Computed values

Compound  Symmetry  Case  Theory  Result
Nb3Te0.5Bi0.5  Pm-3n  configurationally random alloy  r²SCAN  formation energy per atom -0.14 eV atom⁻¹
hexagonal Y3Zr3NiTe2  P-62m  -  r²SCAN  C11 140 GPa; C12 52.6 GPa; C13 49.5 GPa; C33 139 GPa; C44 65.1 GPa